First-principles data

[PBEsol, quasi-harmonic to first order, at constant pressure, with the electrons' part, if any] OsBeGe [I4mm, tetragonal]: PBEsol specific heat at constant pressure at 300 K = 64.8 J/(mol K)
[PBEsol, quasi-harmonic to first order, at constant pressure, with the electrons' part, if any] LuFeB4 [Cmmm, orthorhombic]: PBEsol specific heat at constant pressure at 300 K = 97.8 J/(mol K)
[PBEsol, quasi-harmonic to first order, at constant pressure, with the electrons' part, if any] Th5SiBi3 [P63/mcm, hexagonal]: PBEsol specific heat at constant pressure at 300 K = 225.9 J/(mol K)
[PBEsol, quasi-harmonic to first order, at constant pressure] CeCoSi2 [Cmcm, orthorhombic]: PBEsol specific heat at constant pressure at 300 K = 93.2 J/(mol K)
[PBEsol, quasi-harmonic to first order, at constant pressure, with the electrons' part, if any] Na2Sr2PbO5 [P-1, triclinic]: PBEsol specific heat at constant pressure at 300 K = 224 J/(mol K)
[PBEsol, quasi-harmonic to first order, at constant pressure] NaTlBi2 [P4/mmm, tetragonal]: PBEsol specific heat at constant pressure at 300 K = 106.4 J/(mol K)
[PBEsol, quasi-harmonic to first order, at constant pressure] Nb3SnH [Ama2, orthorhombic]: PBEsol specific heat at constant pressure at 300 K = 99.0 J/(mol K)
[PBEsol, quasi-harmonic to first order, at constant pressure, with the electrons' part, if any] Rh2Sb [Fm-3m, cubic]: PBEsol specific heat at constant pressure at 300 K = 72.3 J/(mol K)
[PBEsol, quasi-harmonic to first order, at constant pressure, with the electrons' part, if any] K3Cu3P2 [R-3m, rhombohedral]: PBEsol specific heat at constant pressure at 300 K = 195.2 J/(mol K)
[PBEsol, quasi-harmonic to first order, at constant pressure, with the electrons' part, if any] LuNbC2 [R-3m, rhombohedral]: PBEsol specific heat at constant pressure at 300 K = 77.2 J/(mol K)
[PBEsol, quasi-harmonic to first order, at constant pressure, with the electrons' part, if any] Sc2AlB6 [P6/mmm, hexagonal]: PBEsol specific heat at constant pressure at 300 K = 145.8 J/(mol K)
[PBEsol, quasi-harmonic to first order, at constant pressure] Hf2TiN [Amm2]: PBEsol specific heat at constant pressure at 300 K = 86.8 J/(mol K)
[PBEsol, quasi-harmonic to first order, at constant pressure] AlGe3Si6 [Imm2]: PBEsol specific heat at constant pressure at 300 K = 214 J/(mol K)
[PBEsol, quasi-harmonic to first order, at constant pressure] AlB2 [P6/mmm, hexagonal]: PBEsol specific heat at constant pressure at 300 K = 49.2 J/(mol K) [expt.: heat capacity 43.64 J/(mol K) (AlB2 type)]
[PBEsol, quasi-harmonic to first order, at constant pressure, with the electrons' part, if any] Mg2Co5SiB2 [P4/mbm, tetragonal]: PBEsol specific heat at constant pressure at 300 K = 209 J/(mol K)
[PBEsol, quasi-harmonic to first order, at constant pressure, with the electrons' part, if any] CaOsSi3 [I4mm, tetragonal]: PBEsol specific heat at constant pressure at 300 K = 115.0 J/(mol K)
[PBEsol, quasi-harmonic to first order, at constant pressure] V3RuP4 [Cmce, orthorhombic]: PBEsol specific heat at constant pressure at 300 K = 175.2 J/(mol K)
[PBEsol, quasi-harmonic to first order, at constant pressure] YThCTe [R3m, rhombohedral]: PBEsol specific heat at constant pressure at 300 K = 95.2 J/(mol K)
[PBEsol, quasi-harmonic to first order, at constant pressure, with the electrons' part, if any] AuAl9 [Cmcm, orthorhombic]: PBEsol specific heat at constant pressure at 300 K = 239 J/(mol K)
[PBEsol, quasi-harmonic to first order, at constant pressure, with the electrons' part, if any] B2 LaMg [Pm-3m]: PBEsol specific heat at constant pressure at 300 K = 50.0 J/(mol K)
[PBEsol, quasi-harmonic to first order, at constant pressure, with the electrons' part, if any] TbB2C2 [P4/mbm]: PBEsol specific heat at constant pressure at 300 K = 72.5 J/(mol K)
[PBEsol, quasi-harmonic to first order, at constant pressure] ScNi2Al [Fm-3m]: PBEsol specific heat at constant pressure at 300 K = 95.2 J/(mol K)
[PBEsol, quasi-harmonic to first order, at constant pressure, with the electrons' part, if any] CuSi4P3 [Pmm2, orthorhombic]: PBEsol specific heat at constant pressure at 300 K = 164.8 J/(mol K)
[PBEsol, quasi-harmonic to first order, at constant pressure, with the electrons' part, if any] MgB4 [Pnma]: PBEsol specific heat at constant pressure at 300 K = 70.5 J/(mol K) [expt.: heat capacity 16.78 cal/(mol K) (293 K)]
[PBEsol, quasi-harmonic to first order, at constant pressure] LiHg2Cd [Cmcm, orthorhombic]: PBEsol specific heat at constant pressure at 300 K = 104.0 J/(mol K)
[PBEsol, quasi-harmonic to first order, at constant pressure, with the electrons' part, if any] Ga3Si5P2 [I-4m2]: PBEsol specific heat at constant pressure at 300 K = 215 J/(mol K)
[PBEsol, quasi-harmonic to first order, at constant pressure, with the electrons' part, if any] Ba7Sr [Im-3m, cubic]: PBEsol specific heat at constant pressure at 300 K = 208.0 J/(mol K)
[PBEsol, quasi-harmonic to first order, at constant pressure, with the electrons' part, if any] VNiP [P-62m, hexagonal]: PBEsol specific heat at constant pressure at 300 K = 67.5 J/(mol K)
[PBEsol, quasi-harmonic to first order, at constant pressure, with the electrons' part, if any] delafossite AgAlO2 [R-3m, rhombohedral]: PBEsol specific heat at constant pressure at 300 K = 74.8 J/(mol K)
[PBEsol, quasi-harmonic to first order, at constant pressure] hexagonal ZrP: PBEsol specific heat at constant pressure at 300 K = 44.8 J/(mol K)
[PBEsol, quasi-harmonic to first order, at constant pressure, with the electrons' part, if any] YNbO4 [P2/c, monoclinic]: PBEsol specific heat at constant pressure at 300 K = 115.2 J/(mol K)
[PBEsol, quasi-harmonic to first order, at constant pressure] AgZn7 [Fm-3m, cubic]: PBEsol specific heat at constant pressure at 300 K = 208.8 J/(mol K)